With Boltzmann equation in the hybrid HSE06, we obtain for AuKS in Ccc2, #37 (temperature: 300) an orientationally averaged κph at T = 300 K from the BTE with HSE06 force constants of 0.81 W/(m·K), a lowest directional lattice thermal conductivity at 300 K from the Boltzmann transport equation with HSE06 of 0.72 W/(m·K), an anisotropy factor κ_lat(max)/κ_lat(min) at T = 300 K from the BTE with the HSE06 hybrid functional of 1.36, a mean relative phonon linewidth at 300 K (BTE, HSE06) of 3.80 % and a ratio of coherences' conductivity κC to total lattice thermal conductivity at 300 K (Boltzmann equation, HSE06) of 21.00 %.